1. MnFeCo4Ni2 in #156: MEAM (force field) conventional cell volume (Z = 1) 90.10 Å³
2. Ca2FeMoO6 in #14: r²SCAN+U unit-cell volume (20 atoms) 233.6 Å³, volume per atom 11.68 Å³
3. InGa3Se3S in #156: r²SCAN+rVV10 cell volume 199.0 Å³, number of atoms in the cell 8
4. NbW3Mo6 in P21/m: r2SCAN cell volume V (20 atoms) 318.4 Å³, volume per atom 15.92 Å³
5. InSb2Ga3N6 in P31m: PBEsol unit cell volume 171.8 Å³, number of formula units Z 1
6. TaCoW2 in #216: PBEsol (remark: not the ground state) conventional cell volume (16 atoms) 239.2 Å³
7. AlPSe4 in #16: r²SCAN+rVV10 volume of the unit cell (Z = 2) 339.4 Å³
8. ScHfCu in C2/m: r2SCAN conventional cell volume (12 atoms) 227.4 Å³
9. CsSiTe3 in #2: HSE06 conventional cell volume 417.4 Å³, number of atoms in the cell 10
10. CdSnAs2 in Aem2: r2SCAN volume of the unit cell 913.8 Å³, number of formula units Z 8
11. ZnB12O14(OH)10 in #14: revTPSS volume of the conventional unit cell (94 atoms) 866.7 Å³
12. InGa5Al2Te8 in P3m1: PET-OMAD-S+D3(BJ) (machine-learned potential) volume of the unit cell 458.2 Å³, number of formula units Z 1
13. TaTe2 in Pa-3: r²SCAN+rVV10 unit-cell volume (12 atoms) 319.4 Å³
14. Sr2FeO3 in #71: r²SCAN+U+rVV10 volume of the conventional unit cell 178.0 Å³, number of formula units Z 2, volume per atom 14.83 Å³
15. YGaAlN3 in #9: r2SCAN unit cell volume (24 atoms) 307.2 Å³, volume per atom 12.80 Å³
16. PdAuIn4 in #123: optB88-vdW cell volume V (Z = 1) 142.4 Å³
17. AlAs (aluminum arsenide): r2SCAN unit cell volume (8 atoms) 182.9 Å³
18. face-centered cubic magnesium metal: SevenNet-l3i5 (machine-learned potential) cell volume V 91.98 Å³, number of atoms in the cell 4
19. Cs3RuO4 in #139: r2SCAN conventional cell volume (Z = 2) 366.0 Å³
20. Ca4SiO6 in R-3c: r2SCAN unit cell volume (hexagonal axes, 66 atoms) 782.8 Å³
21. Sc4HfTi3Ir6 in #8: PET-MAD-S 1.6 (machine-learned potential) unit cell volume (28 atoms) 501.6 Å³, volume per atom 17.91 Å³
22. antifluorite lithium sulphide: LDA unit-cell volume 172.6 Å³, number of atoms in the cell 12, volume per atom 14.39 Å³
23. trigonal tellurium in #152: PBE+D3 unit cell volume (3 atoms) 100.2 Å³, volume per atom 33.40 Å³
24. InPN2 in #59: rev-vdW-DF2 unit-cell volume 126.5 Å³, number of formula units Z 2, volume per atom 15.81 Å³
25. KY(TeO3)2 in #62: PBE unit cell volume (40 atoms) 751.6 Å³
26. Sc4Cu3AgO8 in #44: PBEsol unit cell volume (Z = 2) 408.3 Å³, volume per atom 12.76 Å³
27. ordered In0.5Al0.5Sb in #156: PBEsol cell volume V (4 atoms) 127.4 Å³, volume per atom 31.86 Å³
28. GaAl5P5Sb in Cm: PET-OMat-S (machine-learned potential) unit cell volume (Z = 2) 532.8 Å³, volume per atom 22.20 Å³
29. SrMnSn2 in I4/mmm: LDA (remark: not the ground state; doubtful) volume of the unit cell (Z = 4) 402.9 Å³
30. Re2N in #194: r²SCAN+rVV10 unit cell volume 68.03 Å³, number of atoms in the cell 6, volume per atom 11.34 Å³
31. NaAgNb2O6 in #146: PBEsol conventional cell volume (hexagonal axes) 358.9 Å³, number of atoms in the cell 30
32. MgLaAg2 in R-3m: PET-OMAD-S (machine-learned potential) unit cell volume (hexagonal axes, Z = 3) 284.0 Å³